{"compound": "Sc2PdGe", "space_group": "No. 225", "method": "r2SCAN", "ΔE_hull [meV/atom]": 86, "cohesion energy [eV atom⁻¹]": 4.85, "density of states at the Fermi level [per eV per atom]": 0.53, "band value of the electronic specific heat coefficient [mJ/(mol K²)]": 5.00, "crystal density [g/cm3]": 6.11}
{"compound": "Ba2HfO4", "space_group": "I4/mmm", "method": "a learned potential, harmonic, on a structure that the potential relaxed and DFT didn't", "ω_upper/ω_lower of the lowest phonon gap (MLIP, 1 if none)": 1, "zero-point energy from a machine-learned potential [meV/atom]": 48.3, "vibrational contribution to the entropy at T = 298 K (ML potential) [J/(mol K)]": 191.8}
{"compound": "AlSiP", "space_group": "No. 156", "method": "r2SCAN", "heat capacity C_v at 50 K [J/(mol K)]": 7.5, "heat capacity C_v at 100 K [J/(mol K)]": 23.7, "heat capacity C_v at 200 K [J/(mol K)]": 48.9, "heat capacity C_v at 298 K [J/(mol K)]": 60.6, "heat capacity C_v at 600 K [J/(mol K)]": 70.8, "heat capacity C_v at 1000 K [J/(mol K)]": 73.2}
{"compound": "HfNi6Sb", "space_group": "No. 123", "method": "r2SCAN", "ΔE_hull [meV/atom]": 29, "cohesion energy [eV atom⁻¹]": 4.89, "density of states at the Fermi level [per eV per atom]": 0.40, "band value of the electronic specific heat coefficient [mJ/(mol K²)]": 7.60, "crystal density [g/cm3]": 10.76, "E_form (SOC) [eV atom⁻¹]": -0.287}